Task: estimate the HSE06 hybrid DFT result for NaSn₃SbTe₅ (R3m, no. 160).
Answer: magnetic moment 0.00 μB per formula unit

Q: What does DFT-LDA give for CrRuFeGa (F-43m, no. 216) (remark: another spin order may be lower)?
A: The magnetic moment is 1.01 μB per formula unit.

Q: What does r2SCANh give for lithium aluminum disulfide (R-3m, no. 166)?
A: The magnetic moment is 0.00 μB per formula unit.

Q: What does revPBE+D3 give for chromium dichloride (Pnnm, no. 58) (remark: D3 may have made this false; in its own antiferromagnetic order)?
A: The magnetic moment is 0.00 μB per formula unit.

Task: estimate the DFT-LDA result for FeCoPd (I4mm, no. 107) (remark: another spin order may be lower).
Answer: magnetic moment 4.87 μB per formula unit

Q: What does r2SCAN+U+rVV10 give for Cu3(SeO3)2F2 (C2/m)?
A: The magnetic moment is 0.00 μB per formula unit.

Task: estimate the r2SCAN+rVV10 result for NaBC (R3m).
Answer: magnetic moment 0.00 μB per formula unit

Q: What does r2SCAN+rVV10 give for Ac2TiSeS4 (Pmc21)?
A: The magnetic moment is 0.00 μB per formula unit.

Task: estimate the HSE06 hybrid DFT result for Ba₂PbTeO₆ (R-3, no. 148).
Answer: magnetic moment 0.00 μB per formula unit

Q: What does GGA-PBEsol give for CrSSe (P3m1, no. 156) (remark: another spin order may be lower)?
A: The magnetic moment is 2.15 μB per formula unit.

Q: What does r2SCAN meta-GGA give for TaFeIrZn (F-43m, no. 216)?
A: The magnetic moment is 0.00 μB per formula unit.

Task: estimate the r2SCAN meta-GGA result for BaRhSi (P4/nmm, no. 129).
Answer: magnetic moment 0.3 μB per formula unit

Task: estimate the r2SCAN meta-GGA result for Rb2Au3 (Immm).
Answer: magnetic moment 0.00 μB per formula unit

Q: What does r2SCANh give for Rb₇Ce₄GdS₁₂ (P2/m, no. 10) (remark: the magnetic order is undecided)?
A: The magnetic moment is 9.00 μB per formula unit.

Q: What does r2SCAN meta-GGA give for Ag₃Au₄ (Immm, no. 71)?
A: The magnetic moment is 0.00 μB per formula unit.

Q: What does r2SCAN meta-GGA give for Nb₆AsSe₂ (Pnnm, no. 58)?
A: The magnetic moment is 0.00 μB per formula unit.

Q: What does r2SCAN meta-GGA give for Pd₃AsS₅ (P2₁2₁2₁, no. 19)?
A: The magnetic moment is 0.00 μB per formula unit.

Task: estimate the HSEsol result for Ca₂MgBi₂ (Cmc2₁, no. 36).
Answer: magnetic moment 0.00 μB per formula unit

Task: estimate the GGA-PBEsol result for LaSnBi (Cmcm).
Answer: magnetic moment 0.00 μB per formula unit

Task: estimate the SCAN result for ScIr₃H (Pm-3m, no. 221).
Answer: magnetic moment 0.00 μB per formula unit

Q: What does r2SCAN+rVV10 give for C₈H₂₄FeGe₄N₂S₁₀ (I-4, no. 82)?
A: The magnetic moment is 0.00 μB per formula unit.

Task: estimate the r2SCAN+D4 result for TeSe₄ (Cc, no. 9).
Answer: magnetic moment 0.00 μB per formula unit

Q: What does r2SCAN+U give for CsSnVF6 (Imma)?
A: The magnetic moment is 0.00 μB per formula unit.

Q: What does r2SCANh give for Y₇BiV₈O₃₂ (I-4, no. 82)?
A: The magnetic moment is 0.00 μB per formula unit.

Task: estimate the r2SCAN+U result for InUBr₆ (R-3, no. 148).
Answer: magnetic moment 0.00 μB per formula unit

Q: What does rev-vdW-DF2 give for Cs₆HgO₂ (P-31m, no. 162)?
A: The magnetic moment is 0.00 μB per formula unit.

Task: estimate the r2SCAN+rVV10 result for Ca₂HBr₂F (P4₂/nmc, no. 137).
Answer: magnetic moment 0.00 μB per formula unit

Task: estimate the DFT-LDA result for VWS₃Se (P3m1, no. 156).
Answer: magnetic moment 0.30 μB per formula unit

Q: What does HSEsol give for Cs4MoS4 (P-43m) (remark: another spin order may be lower)?
A: The magnetic moment is 2.00 μB per formula unit.

Task: estimate the r2SCAN meta-GGA result for K₂RuO₂F (P-3m1, no. 164) (remark: another spin order may be lower).
Answer: magnetic moment 1.00 μB per formula unit

Task: estimate the GGA-PBEsol result for In3AlBi4 (P-43m).
Answer: magnetic moment 0.00 μB per formula unit

Q: What does GGA-PBEsol give for CsAgO (Cmcm)?
A: The magnetic moment is 0.00 μB per formula unit.